First-principles data

crystal  space group  theory  remark  result
intermetallic V13Mn2  P-1  r2SCAN meta-GGA  -  ρ_calc 6.65 g/cm³
intermetallic Zr2Nb4Mn7  R-3m  r2SCAN meta-GGA  -  ρ_calc 7.44 g/cm³; decomposition energy ΔEd (compound minus competing phases) 18 meV per atom; cohesion energy 4.67 eV/atom; density of states at the Fermi level 0.92 per eV per atom
ZrOsTe  F-43m  r2SCAN meta-GGA  -  ρ_calc 10.73 g/cm³; decomposition energy ΔEd (compound minus competing phases) 196 meV per atom; cohesion energy 5.91 eV/atom
intermetallic Sr2MgCu4Ga3  P-4m2  r2SCAN meta-GGA  -  ρ_calc 5.66 g/cm³
zinc oxide Zn5O4  P1  r2SCAN meta-GGA  -  ρ_calc 5.84 g/cm³; decomposition energy ΔEd (compound minus competing phases) 47 meV per atom; cohesion energy 3.49 eV/atom; density of states at the Fermi level 0.04 per eV per atom
copper niobium oxide CuNbO3  C2/m  r2SCAN meta-GGA  -  ρ_calc 4.93 g/cm³; decomposition energy ΔEd (compound minus competing phases) 32 meV per atom; cohesion energy 5.91 eV/atom
Nb2S5  Cm  r2SCAN+rVV10  -  ρ_calc 3.86 g/cm³; decomposition energy ΔEd (compound minus competing phases) 44 meV per atom; cohesion energy 5.17 eV/atom; density of states at the Fermi level 0.20 per eV per atom
Co3PtSe4S4  C2/m  r2SCAN+rVV10  -  ρ_calc 6.625 g/cm³; mean nearest-neighbour distance 2.292 Å; cell parameter a 9.785 Å; b-axis lattice constant 6.947 Å; unit-cell edge length c 7.681 Å; interaxial angle β in the conventional cell 128.4 °
TiV  P4/nmm  r2SCAN meta-GGA  -  ρ_calc 5.18 g/cm³
HgAs2O6  P-31m  r2SCAN meta-GGA  -  ρ_calc 7.15 g/cm³; decomposition energy ΔEd (compound minus competing phases) -60 meV per atom; cohesion energy 3.69 eV/atom
Rh2Pt6P3  I41md  r2SCAN meta-GGA  -  ρ_calc 14.82 g/cm³; decomposition energy ΔEd (compound minus competing phases) 42 meV per atom; cohesion energy 5.48 eV/atom; density of states at the Fermi level 0.32 per eV per atom
amorphous Ge45Sb18Te37  -  r2SCAN+rVV10  a learned potential made the glass  density d 5.60 g/cm³